First-principles data

r2SCAN+U gives Ca2AlCrO5 (Ima2) a Ps of 38.6 μC/cm², a barrier height for polarisation switching, upper bound of 102 meV atom⁻¹, a potential-well depth of the polar phase (upper limit) of 102 meV atom⁻¹, an upper bound on the theoretical polarization switching field of 57.2 MV/cm and an excess energy of the non-polar reference phase over the polar crystal of 102 meV atom⁻¹.
r2SCAN, at 0 K, by one route predicts that BaPb₁₄Ti₁₆SnO₄₈ (P4mm) has a Ps of 116.2 μC/cm².
r²SCAN predicts that BaCaTi₂O₆ (Amm2) has a Ps of 78.8 μC/cm², a barrier height for polarisation switching, upper bound of 18.7 meV atom⁻¹, a potential-well depth of the polar phase (upper limit) of 18.7 meV atom⁻¹, an upper bound on the theoretical polarization switching field of 5.5 MV/cm and an excess energy of the non-polar reference phase over the polar crystal of 18.7 meV atom⁻¹.
r2SCAN+U, at 0 K, by one route predicts that β′-MoO₃ has a Ps of 0 μC/cm².
r²SCAN gives ordered In₀.₅Al₀.₅N (Pmc2₁) a Ps of 122 μC/cm², a barrier height for polarisation switching, upper bound of 225 meV atom⁻¹, a potential-well depth of the polar phase (upper limit) of 225 meV atom⁻¹, an upper bound on the theoretical polarization switching field of 41.8 MV/cm and an excess energy of the non-polar reference phase over the polar crystal of 225 meV atom⁻¹.
r2SCAN+U predicts that Li₃VF₆ (Pna2₁) has a Ps of 0.5 μC/cm² and a barrier height for polarisation switching, upper bound of 14.2 meV atom⁻¹.
r²SCAN predicts that Sr₃WN₄ (Pmn2₁) has a Ps of 69.3 μC/cm², a barrier height for polarisation switching, upper bound of 234 meV atom⁻¹, a potential-well depth of the polar phase (upper limit) of 234 meV atom⁻¹, an upper bound on the theoretical polarization switching field of 51.8 MV/cm and an excess energy of the non-polar reference phase over the polar crystal of 234 meV atom⁻¹.
r2SCAN+U gives ZnFeF5·2H2O (Imma) a Ps of 0.0 μC/cm².
r2SCAN+rVV10 gives HgCd₂Se₂S (Cmc2₁) a Ps of 50.2 μC/cm², a barrier height for polarisation switching, upper bound of 88.3 meV atom⁻¹, a potential-well depth of the polar phase (upper limit) of 88.3 meV atom⁻¹, an upper bound on the theoretical polarization switching field of 20.1 MV/cm and an excess energy of the non-polar reference phase over the polar crystal of 88.3 meV atom⁻¹.